DFT results

With DFT-r2SCAN, we obtain for Ba<sub>6</sub>CaMg (I4/mmm) (remark: doubtful: it relaxed to a cell whose proportions differ from the given one's by over 8%) a unit-cell volume of 918.8 Å³ and a number of formula units Z of 2.
With SevenNet-l3i5 (machine-learned potential), we obtain for InGaSnO<sub>5</sub> (P2/m) a unit-cell volume (Z = 4) of 427.8 Å³ and a volume per atom of 13.37 Å³.
With HSE06+D3, we obtain for RuN<sub>3</sub>O<sub>3</sub>Br (P6<sub>3</sub>mc) a unit-cell volume (16 atoms) of 306.7 Å³.
Calculations on Bi<sub>2</sub>Mn<sub>2</sub>Se<sub>5</sub> (R-3m) with DFT-r2SCAN yield a unit-cell volume (hexagonal axes, Z = 3) of 761.7 Å³.
Calculations on cristobalite silica (P4<sub>1</sub>2<sub>1</sub>2) with DFT-r2SCAN yield a unit-cell volume of 172.1 Å³, a number of atoms in the cell of 12 and a volume per atom of 14.34 Å³.
Calculations on Cr12GaSn2 (I4/m) with MACE-MPA-0 (machine-learned potential) yield a unit-cell volume of 390.0 Å³, a number of atoms in the cell of 30 and a volume per atom of 13.00 Å³.
Calculations on C<sub>10</sub>H<sub>10</sub>Cl<sub>2</sub>CdN<sub>6</sub>O<sub>2</sub> (P-1) with r2SCAN+D3(BJ) yield a unit-cell volume of 329.0 Å³, a number of formula units Z of 1 and a volume per atom of 10.61 Å³.
With DFT-r2SCAN, we obtain for Ge (germanium) (Pm-3n) a unit-cell volume of 153.8 Å³, a number of atoms in the cell of 8 and a volume per atom of 19.23 Å³.
With MACE-MPA-0 (machine-learned potential), we obtain for LuTiSeO6 (P312) a unit-cell volume (9 atoms) of 108.1 Å³.
With DFT-r2SCAN, we obtain for AgHg2GaSe2S2 (Cm) a unit-cell volume (16 atoms) of 407.8 Å³.
With DFT-r2SCAN, we obtain for HfTa<sub>2</sub> (C2/m) a unit-cell volume of 232.1 Å³, a number of atoms in the cell of 12 and a volume per atom of 19.34 Å³.
Calculations on MoCrAl (I4mm) with SevenNet-l3i5 (machine-learned potential) yield a unit-cell volume of 83.73 Å³ and a number of formula units Z of 2.
With DFT-PBEsol, we obtain for Ni<sub>2</sub>SnPb<sub>7</sub> (C2) a unit-cell volume (20 atoms) of 527.9 Å³.
Calculations on Pb2Cl3F (Fdd2) with DFT-HSE06 yield a unit-cell volume (48 atoms) of 1340 Å³.
Calculations on Bi<sub>2</sub>Sb<sub>2</sub>TeSe<sub>5</sub> (P-1) with r2SCAN+rVV10 yield a unit-cell volume of 1218 Å³ and a number of formula units Z of 4.
With PBE+D3(BJ), we obtain for MgP<sub>2</sub>TiS<sub>6</sub> (C2) (remark: not the ground state) a unit-cell volume (Z = 2) of 390.9 Å³ and a volume per atom of 19.54 Å³.
With DFT-r2SCAN, we obtain for Ir3Cu5 (P63/mmc) a unit-cell volume (16 atoms) of 204.8 Å³ and a volume per atom of 12.80 Å³.
With PBEsol, at 300 K with vibrations, on the crystal relaxed again in that, we obtain for ErVO<sub>4</sub> (erbium orthovanadate) (I4<sub>1</sub>/amd) a unit-cell volume (Z = 4) of 309.8 Å³.
Calculations on ZrTaVSi<sub>6</sub> (P2) with DFT-r2SCAN yield a unit-cell volume of 130.7 Å³, a number of formula units Z of 1 and a volume per atom of 14.52 Å³.
Calculations on Cd4HgTe5 (Cm) with DFT-HSE06 yield a unit-cell volume of 706.9 Å³ and a number of formula units Z of 2.
Calculations on AlB2-type hafnium diboride with DFT-PBE yield a unit-cell volume (Z = 1) of 29.67 Å³ and a volume per atom of 9.891 Å³.
With DFT-HSE06, we obtain for Pb<sub>2</sub>CaAsBr<sub>2</sub>Cl (P4/mmm) a unit-cell volume (Z = 1) of 223.0 Å³.
Calculations on PdCu<sub>3</sub> (I4/mmm) with PET-OMat-S (machine-learned potential) yield a unit-cell volume (8 atoms) of 102.1 Å³.
With DFT-PBEsol, we obtain for LiLu2TaO6 (P21/c) a unit-cell volume of 229.6 Å³, a number of formula units Z of 2 and a volume per atom of 11.48 Å³.